[r2SCAN meta-GGA] NaBiHf2O6 (sodium bismuth hafnium oxide) (space group R3), +3% uniaxial strain along [11-20], other dimensions held (remark: without LO-TO splitting): highest phonon wavenumber at q = 0 (without LO–TO splitting) = 784 cm^-1
[r2SCAN meta-GGA] TaVGaC (tantalum vanadium gallium carbide) (space group P6_3mc): μ_0M = 0.071 T, spin polarization P at the Fermi energy = -12 %
[r2SCAN meta-GGA] Rb2NbOF5 (space group I4mm): conduction-band effective mass parallel to the ab plane = 13 m_0
[vdW-DF-C09] Ge3P4 (space group P-43m), B substituting for Ge, 1 in 24 (remark: doubtful: it includes the strain energy of another functional's geometry): substitutional energy = 0.58 eV
[r2SCAN meta-GGA] BaCaF4 (barium calcium fluoride) (space group Cmc2_1): high-frequency relative permittivity = 2.20
[r2SCAN meta-GGA] Fe5O7 (iron oxide) (space group C2/m), (201) surface plane, top layer half a layer of O, then FeO: half the trace of the surface stress tensor (tensile positive) = -1.6 N/m
[r2SCAN meta-GGA] YZr8 intermetallic (space group I4/mmm): Drude plasma frequency = 4.41 eV, RMS Fermi velocity = 3.36 ×10⁵ m/s, figure of merit ρ_0λ = 9.27 ×10⁻¹⁶ Ω m², minimum plasma frequency = 4.20 eV, maximum Drude plasma frequency = 4.81 eV, product of resistivity and electron mean free path along the most favourable axis = 7.96 ×10⁻¹⁶ Ω m²
[r2SCAN meta-GGA] Ni2MnGa (space group C2/m): rigidity modulus = 72.0 GPa, elastic modulus = 189 GPa, ν = 0.31, calculated density = 8.40 g/cm3, bulk modulus B = 167 GPa, universal anisotropy index (5G_V/G_R + K_V/K_R − 6) = 1.7; vs measured: Ni2MnGa (L21, Fm-3m): density = 8.13 g/cm³ (293 K, X-ray density from cell 5.827 A, X-ray diffraction); Ni2MnGa (L2_1, Fm-3m): bulk modulus = 146 GPa